When a film of Cmmm BiTi8O7(010) on Im-3m Mo(100), fit 2 is calculated with r2SCAN+rVV10, the W_sep is 3.91 J/m², the shortest interatomic distance across the interface is 2.16 angstrom and the work function of BiTi8O7 minus that of Mo is -0.742 eV.

When Ra2LaRuO6 (space group Fm-3m) is calculated with r2SCAN shifted to the HSE06 gap, the refractive index n (λ → ∞) is 2.25, the ion-clamped dielectric constant is 5.07, the RI at 589 nm is 2.38, the threshold energy for direct absorption of 1 per micrometer is 2.94 eV, the calculated excess of the optical onset over the energy gap is 0.59 eV and the threshold energy for direct absorption of 10 per micrometer is 3.04 eV.

When a film of P42/n Zr3Si(100) on Pnma Sb2S3(100) is calculated with r2SCAN+rVV10, the shortest interatomic distance across the interface is 2.46 angstrom and the interfacial dipole is -1.18 eV.

We ran LDA+U on Ge(i)^{0} in F8 Ge2 V1 (space group C2/m) (supercell of 33 atoms) and found that its M_tot per cell is 5 μ_B and its largest local magnetic moment (spin contribution) is 1.813 μ_B.

We ran GFN1-xTB (tight binding) on B5 P4 Sb1 (space group Imm2) and found that its Debye temperature from elastic constants is 784.4 K.

When B2 Dy1 Ni2 (space group C2/c) is calculated with r²SCAN, the absorption cross section per particle volume (C_abs/V) for a small sphere immersed in water, 400 to 700 nm is 19 μm²/μm³ and the absorption cross section per particle volume (C_abs/V) for a small sphere immersed in water, 700 to 1350 nm is 6.1 μm²/μm³.

We ran r²SCAN on Bi2SiO5 (space group Cmc21) and found that its highest linear electro-optical (Pockels) coefficient is 10.6 pm/V, its maximum electro-optic figure of merit n³r is 110 pm/V and its maximum electro-optic figure of merit n³r/ε (ε along the field) is 2.60 pm/V.

When Li1 Ni2 P2 (space group I4/mmm) is calculated with r²SCAN, the ρ(300 K) for 8 nm × 8 nm wire from r2SCAN is 34.0 uOhm cm.

When CaMnSiO5 (space group C2/c) is calculated with r2SCAN+U, the current spin polarization along the optimal direction is 0.00 %, the maximal altermagnetic spin-splitting energy is 0.00 eV, the mean altermagnetic band splitting is 0.000 eV and the altermagnetic (AM) stabilisation energy ΔE = min(E_non-AM) − min(EAM) is -4.0 meV per magnetic atom.

We ran r²SCAN on Mn1 Na2 O5 Sc2 (space group P3m1) and found that its crystal density is 3.80 g/cm^3 and its cohesive energy is 5.63 eV per atom.

We ran r2SCAN+rVV10 on Ag2 S2 Sn1 Te1 (space group Cmc21) and found that its calculated bandgap is 0.5 eV.

When Ga1 Ni5 Zn4 (space group P4/mmm) is calculated with r²SCAN, the principal EFG component Vzz at the Ga site is -2.76 ×10²¹ V/m², the η of the EFG at Ga is 0.00, the Ga quadrupolar coupling magnitude is 11.4 MHz and the highest nuclear quadrupole resonance frequency of gallium is 5.71 MHz.